Simulation summary

SnGeO [P-1] was studied in r²SCAN+rVV10, where its calculated band gap equals 0.00 eV.

Pt3CuAl [Cmcm] was studied in r²SCAN, where its states at the Fermi level per eV per atom of its element (Pt 5d) equals 0.37, its states at the Fermi level per eV per atom of its element (Cu 3d) equals 0.20 and its states at the Fermi level per eV per atom of its element (Al 3p) equals 0.20.

Within Boltzmann equation in PET-MAD, on a structure that the potential relaxed and DFT didn't, MgZrO3 [R-3] (temperature: 300) is found to have a mean lattice thermal conductivity at 300 K by the Boltzmann equation in a learned potential of 8.68 W/(m K), a lattice thermal conductivity in its best direction at 300 K by the Boltzmann equation in a learned potential of 8.85 W/(m K), a lattice thermal conductivity in its worst direction at 300 K by the Boltzmann equation in a learned potential of 8.59 W/(m K), a ratio of the best direction's lattice thermal conductivity to the worst's at 300 K by the Boltzmann equation in a learned potential of 1.03, a mean lattice thermal conductivity with one isotope of each element at 300 K by the Boltzmann equation in a learned potential of 8.81 W/(m K) and a mean width of the phonons, as a share of their frequency, at 300 K by the Boltzmann equation in a learned potential of 1.91 %.

Within r²SCAN, LaPdPtIn [P-6m2] is found to have an interband ε2 (0.5 eV) of 87, an interband ε2 (0.75 eV) of 45, an interband ε2 (1 eV) of 32, an interband ε2 (1.25 eV) of 19, an interband ε2 (1.5 eV) of 13 and an interband ε2 (2 eV) of 7.7.

Within r²SCAN, 2H-AuAlO2 [P63/mmc] is found to have a volume of 11.1 Å³/atom.

Within TPSS, CsCl-type iron monosilicide (+3% biaxial strain in the (001) plane, other dimensions held) (remark: doubtful) is found to have a density of states within about 0.2 eV of the Fermi level of 0.340 states/eV per atom and a mean Fermi velocity of 1.782 10⁵ m/s.

1L-MoS2 in contact with 1T-TaSe2 was studied in r²SCAN+rVV10, where its unrelaxed work of separation equals 0.300 J/m², its spacing equals 3.34 Å and its work function of the contact equals 4.83 eV.

Oxygen at the fluorine position (O(F)) in ZnPtF6 [R-3] was studied in r²SCAN with HSE06 band edges, where its emission width at 300 K (hole capture at charge -1) equals 0.50 eV.

an orthorhombic BaH2 (100)/cubic KZnF3 (100) junction was studied in r²SCAN+rVV10 with HSE06 band edges, where its valence offset (film less substrate) equals 2.27 eV.

Within PBEsol+DMFT, Mn2AgSnTe4 [I-42m] (on the lattice of Mn2AgSnSe4) is found to have a largest lasting moment of a d shell in the paramagnet of 3.814 μB and a largest instantaneous moment of a d shell of 3.904 μB.

I41/amd HfSiO4(110) on Fm-3m NbN(100) was studied in r²SCAN+rVV10 (remark: an idealized interface; this method failed its lab check), where its inverse interface capacitance with frozen ions equals -1.7 m²/F and its added equivalent oxide thickness with frozen ions equals -0.6 Å.

Within r²SCAN+DMFT at 600 K with a fixed double counting, Mn2Al2C3 [R-3m] (double counting: fixed, bands: r2scan, kelvin: 600) is found to have a magnetic ions' share of the states at the poorer edge of the gap by DMFT, taken as 0 if there is no gap or a wide band sets it of 0.00 %.

Within r²SCAN+rVV10, P63/mmc BN(0001) on I4/mmm Cs2HgO2(001) is found to have a work of separation of 0.254 J/m², a shortest distance across of 3.41 Å and an interface dipole of 0.231 eV.

Within HSE, RbNa4AuP2 [R-3m] is found to have a lowest optical phonon at the zone centre (negative if imaginary) of 43.76 cm⁻¹.

Within PET-OMat-S (machine-learned potential), Ti2Zn [P-62m] is found to have a lowest optical phonon at the zone centre (negative if imaginary) of 114.6 cm⁻¹.

As measured, Zn2TiO4 (cubic inverse spinel, Fd-3m) has an optical gap of 3.56 eV (direct Tauc plot, phase assigned within multiphase powder, diffuse reflectance Tauc plot). Within DD-r²SCANH with spin-orbit coupling, dizinc titanate (Zn2TiO4) [P4322] is found to have a calculated band gap of 4.91 eV.

Ba3LaTa3O12 [R3m] was studied in r²SCAN, where its field gradient Vzz (La) equals -4.16 ×10²¹ V/m², its field gradient's asymmetry (La) equals 0.00, its quadrupole coupling size (La) equals 20.7 MHz and its highest NQR line (La) equals 4.44 MHz.

FePd8 [I4/mmm] was studied in r²SCAN, where its field gradient Vzz (Fe) equals 0.06 ×10²¹ V/m² and its field gradient's asymmetry (Fe) equals 0.00.

RbNa2P [Pmmn] was studied in r²SCAN, where its calculated band gap equals 0.61 eV.

Rb3PaPu3S8 [R-3m] was studied in r²SCAN+rVV10, where its sizes of spin moments (with spin-orbit coupling, Pa) equals 0.75 μB, its sizes of spin moments (with spin-orbit coupling, Pu) equals 4.58 μB and its net spin moment (with spin-orbit coupling) equals 15.49 μB per formula unit.

Sb3O2S3 [I4/mmm] was studied in r²SCAN+rVV10, where its field gradient Vzz (O) equals -0.97 ×10²¹ V/m², its field gradient's asymmetry (O) equals 0.80, its quadrupole coupling size (O) equals 0.598 MHz and its highest NQR line (O) equals 0.163 MHz.

Within r²SCAN, Ru2CuAl3 [Cmmm] is found to have a unscreened plasma energy of free electrons of 4.47 eV, a least unscreened plasma energy over polarisations of 4.10 eV, a lowest plasmon of 20.93 eV, a sunlight absorbed by an opaque piece of 47 %, a daylight through a 10 nm film of 28 % and a width of hyperbolic range of 0.00 eV.

Within r²SCAN+rVV10 with HSE06 band edges, Ta(110) on TiO2(101) (rutile structure) is found to have an electron barrier of 0.416 eV.

Mg2HfTiO6 [R3] was studied in r²SCAN, where its magnetic moment equals 0.00 μB/atom.